{"compound": "SnSiC2", "space_group": "No. 25", "method": "rev-vdW-DF2", "unit cell volume [Å³]": 61.20, "number of formula units Z": 1}
{"compound": "In3Ga2NAs4", "space_group": "No. 8", "method": "PET-OMAD-S (machine-learned potential)", "unit cell volume (20 atoms) [Å³]": 460.1, "volume per atom [Å³]": 23.01}
{"compound": "LiTaO3", "space_group": "No. 65", "method": "PBEsol", "unit cell volume [Å³]": 255.1, "number of formula units Z": 4, "volume per atom [Å³]": 12.75}
{"compound": "GdNi2Al5", "space_group": "No. 12", "method": "PBEsol", "unit cell volume (Z = 2) [Å³]": 257.9, "volume per atom [Å³]": 16.12}
{"compound": "InGaSb2", "space_group": "No. 156", "method": "sX-LDA", "unit cell volume [Å³]": 123.2, "number of atoms in the cell": 4}
{"compound": "Sc2MgAl", "space_group": "Cmcm", "method": "r2SCAN", "unit cell volume [Å³]": 334.9, "number of atoms in the cell": 16, "volume per atom [Å³]": 20.93}
{"compound": "In3NAs2", "space_group": "No. 44", "method": "SevenNet-l3i5 (machine-learned potential)", "unit cell volume [Å³]": 285.6, "number of formula units Z": 2, "volume per atom [Å³]": 23.80}
{"compound": "Ba3S2Se", "space_group": "No. 164", "method": "WC", "unit cell volume (Z = 1) [Å³]": 198.5}
{"compound": "Rb2ZrAs2S6", "space_group": "No. 147", "method": "r2SCAN+rVV10", "unit cell volume [Å³]": 295.6, "number of formula units Z": 1}
{"compound": "MnPS3", "space_group": "No. 12", "method": "vdW-DF3-opt2", "unit cell volume (20 atoms) [Å³]": 397.6}
{"compound": "InGaO3", "space_group": "No. 194", "method": "PBE", "unit cell volume (Z = 2) [Å³]": 120.1}
{"compound": "anticotunnite Mg2Ge", "method": "PET-OMAD-S (machine-learned potential)", "unit cell volume [Å³]": 237.8, "number of atoms in the cell": 12, "volume per atom [Å³]": 19.82}
{"compound": "Mg2Al3GaTe8", "space_group": "C2", "method": "MACE-MPA-0+D3(BJ) (machine-learned potential)", "unit cell volume [Å³]": 895.2, "number of atoms in the cell": 28, "volume per atom [Å³]": 31.97}
{"compound": "TiAl3-type TaPd3", "method": "HSE06", "unit cell volume (8 atoms) [Å³]": 120.8, "volume per atom [Å³]": 15.10}
{"compound": "SnPb5Se6", "space_group": "No. 162", "method": "optPBE-vdW", "unit cell volume (12 atoms) [Å³]": 366.4}
{"compound": "SnZrVS6", "space_group": "No. 156", "method": "PET-OMat-S+D3(BJ) (machine-learned potential)", "unit cell volume [Å³]": 183.4, "number of atoms in the cell": 9}